DFT results

Formula, Symmetry, Case, Theory, Remark, Result
YPt2B, "P6_222, No. 180", -, r2SCAN, -, perceptual lightness L* 75; CIE 1976 a* coordinate 1; CIELAB b* 5; chroma (C*ab) 5
YbClF, "P4/nmm, No. 129", holes, HSE06 with spin–orbit coupling, "The holes are so heavy that they may hop rather than move in bands, which the calculation assumes", (S²σ/τ)_max at T = 300 K 1.4 ×10¹⁰ W/(m K² s); (S²σ/τ)_max at T = 600 K 0.89 ×10¹⁰ W/(m K² s); (S²σ/τ)_max at T = 900 K 0.64 ×10¹⁰ W/(m K² s)
MgTi5N6, "C2/m, No. 12", "(010) facet, slab thickness = 13.4 Å", LDA, -, calculated band gap Eg 0.0 eV
vanadyl molybdate (VMoO5), "P1, No. 1", -, r²SCAN+U+rVV10, -, electron mass in a direction 12° away from the perpendicular to the b–c plane 2.8 mₑ; me* at 12° from b 3.5 mₑ; electron m* at 6° relative to the a–b plane normal 15 mₑ
Ca3Pd7Au2, "R-3m, No. 166", -, r2SCAN, -, hyperbolic window width 0.00 eV; average imaginary part of the interband relative permittivity (800–2500 nm) 37
Sr3SnN, "Pm-3m, No. 221", -, r²SCAN+rVV10, -, interband contribution to ε2 at 3 eV 5.1; interband contribution to ε2 at 5 eV 4.3
ZrNbSi2O7, "C2, No. 5", -, LDA, "doubtful: a missing or small moment may come from starting with too little spin, or none", density of electronic states g(E) within roughly 0.4 eV on either side of the Fermi level 0.307 states/eV per atom
TaRuB, "Pbam, No. 55", -, r2SCAN, "metallic, and in good metals electrons carry most of the heat", K/μ 2.27; vl 6.01 km s⁻¹; transverse acoustic velocity 3.16 km s⁻¹; average speed of sound 3.54 km s⁻¹; T_Debye 459 K; minimum lattice thermal conductivity 1.3 W/(m K)
Ba2Mg2GeSi, "P4mm, No. 99", -, r2SCAN, -, real part of the dielectric function at 633 nm 17; absorptive part ε2 of the complex permittivity for 633 nm light 21
monoclinic strontium metaniobate, -, -, r2SCAN, -, average frequency weighted by the Sr partial VDOS 136 cm^-1; average frequency weighted by the Nb partial VDOS 253 cm^-1; average frequency weighted by the O partial VDOS 431 cm^-1
Zn13Sb10, "C2, No. 5", "temperature: 600, bands: hse06, doping: 19", r²SCAN's bands fitted to HSE06's (with spin-orbit coupling), -, HSE06+SOC band gap of the bands used (negative for band overlap) 0.56 eV
Pt2Si3, P63/mmc, at 8 GPa, LDA, -, volume per atom 15 Å³ per atom